r2SCAN+rVV10 with HSE06 band edges predicts that TiW(110) [bcc (110)] on Ag$_2$SiO$_3$(011) (remark: this method failed a lab check: a barrier's change between two metals on one substrate) has an electron barrier of 0.00 eV and a hole barrier of 2.02 eV.